Q: What does DFT-HSE06 give for In2Sn2BiSb in P-4m2?
A: The cell volume is 198.3 Å³ and the number of atoms in the cell is 6.